Q: What does DFT (r2SCAN) give for Sr3FeN3 [Cmcm]?
A: The modulus of elasticity in shear is 35.7 GPa, the Young's modulus E is 92.7 GPa, the ν is 0.30, the D_calc is 4.76 g/cm^3, the K is 76.3 GPa and the universal anisotropy index (5G_V/G_R + K_V/K_R − 6) is 0.70.

Q: What does DFT (r2SCAN) give for Zr2B [R3m]?
A: The modulus of elasticity in shear is 58.8 GPa, the Young's modulus E is 152 GPa, the ν is 0.29, the D_calc is 6.26 g/cm^3, the K is 122 GPa and the universal anisotropy index (5G_V/G_R + K_V/K_R − 6) is 1.8.